Simulation summary

* Ru₂Ge (#225): LDA mean atomic volume 15.0 Å³ per atom
* Al₈Ta (#139): MS2 mean atomic volume 16.2 Å³ per atom